crystal, space group, method, result
CaYIrRh3, R3m, PET-OMAD-S (machine-learned potential), "unit cell volume (hexagonal axes, 18 atoms) 309.8 Å³; volume per atom 17.21 Å³"
La3GeSb, Cmcm, r2SCAN+rVV10, unit cell volume (Z = 4) 645.4 Å³
BaMnC2O6, R-3c, PBE+U, "unit cell volume (hexagonal axes, Z = 6) 809.4 Å³"
Al2In2BiAs2Sb, Pmm2, DFT-PBE, unit cell volume (Z = 1) 243.3 Å³; volume per atom 30.41 Å³
CoAuNi2Ge4, Pm, DFT-PBEsol, unit cell volume 113.3 Å³; number of atoms in the cell 8; volume per atom 14.16 Å³
Hf4Ni2AsP, Pm, DFT-r2SCAN, unit cell volume (8 atoms) 132.5 Å³; volume per atom 16.56 Å³
C2H12F6N6Ti, C2/m, r2SCAN+D3(BJ), unit cell volume (Z = 2) 510.3 Å³; volume per atom 9.450 Å³
CuPt-ordered InGaAs2, -, PET-OMAD-S (machine-learned potential), unit cell volume (hexagonal axes) 306.1 Å³; number of atoms in the cell 12; volume per atom 25.51 Å³
SrRu2ZrO6, Fm-3m, DFT-PBEsol, unit cell volume (40 atoms) 463.3 Å³; volume per atom 11.58 Å³
Ba2N, R-3m, DFT-r2SCAN, unit cell volume (hexagonal axes) 320.2 Å³; number of formula units Z 3; volume per atom 35.58 Å³
NaMgP, P4/nmm, DFT-PBEsol, unit cell volume (6 atoms) 126.7 Å³
AgTe, F-43m, PBE+D3(BJ), unit cell volume 247.0 Å³; number of formula units Z 4; volume per atom 30.88 Å³
NaFe2SbO6, Pbcm, r2SCAN+U, unit cell volume (40 atoms) 466.4 Å³
NaLuS2, R-3m, LAK, "unit cell volume (hexagonal axes, Z = 3) 261.7 Å³"
MgAlPO5, P2_1/c, DFT-r2SCAN, unit cell volume (Z = 4) 396.6 Å³
TaNb2MoP4, Pmm2, DFT-PBEsol, unit cell volume (8 atoms) 121.5 Å³; volume per atom 15.18 Å³
MgYPd4Pb2, C2/m, DFT-PBEsol, unit cell volume 296.6 Å³; number of atoms in the cell 16
Sn2GeSi, C2/m, DFT-PBE, unit cell volume (16 atoms) 458.3 Å³; volume per atom 28.64 Å³
PbSnS2, Pmc2_1, HSE06+D3, unit cell volume 191.9 Å³; number of atoms in the cell 8; volume per atom 23.99 Å³
La4In2O, I4/mmm, r2SCAN+D3(BJ)-ATM, unit cell volume 418.9 Å³; number of formula units Z 2; volume per atom 29.92 Å³
NbW2, Fmmm, CHGNet 0.3.0 (machine-learned potential), unit cell volume (12 atoms) 201.5 Å³
Sr3Cd2SnGe, Imm2, DFT-r2SCAN, unit cell volume 449.7 Å³; number of formula units Z 2
TaI2Cl2, Immm, r2SCAN+rVV10, unit cell volume (20 atoms) 603.8 Å³
Y2ZrN3, C2/m, DFT-PBEsol, unit cell volume (12 atoms) 159.4 Å³
O3-NaScO2, -, DFT-r2SCAN, "unit cell volume (hexagonal axes, Z = 3) 139.7 Å³"
La5AlO9, P3m1, DFT-PBE, unit cell volume 232.3 Å³; number of formula units Z 1
Y2Mo2C3, C2/m, DFT-PBEsol, unit cell volume 202.3 Å³; number of formula units Z 2; volume per atom 14.45 Å³
Pt5Cu, P4/mmm, DFT-r2SCAN, unit cell volume (Z = 1) 88.07 Å³
PbTiN2, P-6m2, DFT-PBE, unit cell volume 62.00 Å³; number of atoms in the cell 4; volume per atom 15.50 Å³
K3AcI6, R-3, r2SCAN+rVV10, "unit cell volume (hexagonal axes, 30 atoms) 1515 Å³; volume per atom 50.50 Å³"
Al4As3P, Pm, GFN1-xTB (tight binding), unit cell volume 172.2 Å³; number of formula units Z 1
AgCl, P6_3/mmc, DFT-r2SCAN, unit cell volume (Z = 2) 84.47 Å³; volume per atom 21.12 Å³